Calculated properties

Compound & Symmetry & System & Theory & Result \\
\hline
TiMnSi2 & Pbam & - & r2SCAN & formation energy -0.58 eV/atom \\
Ti2V2Mn & I4/mmm & (1 0 1) surface, 11.8 Å thick & r2SCAN & mean distance to the nearest neighbour 2.430 Å; distance between the film's outermost nuclei 11.02 Å; shortest distance between two atoms 2.311 Å \\